| compound | space group | method | result |
|---|---|---|---|
| Cu4Al3 | C2/m | PBEsol | unit cell volume (14 atoms) 179.2 Å³; volume per atom 12.80 Å³ |
| Pb₃BiV₃O₁₂ | Cc, #9 | AM05 | unit cell volume (Z = 4) 1278 Å³ |
| HfZr₂AlN | Cmcm, #63 | PET-OMAD-S (machine-learned potential) | unit cell volume 337.0 Å³; number of atoms in the cell 20 |
| Y3In3Se2S4 | P1 | SOGGA | unit cell volume 301.1 Å³; number of atoms in the cell 12 |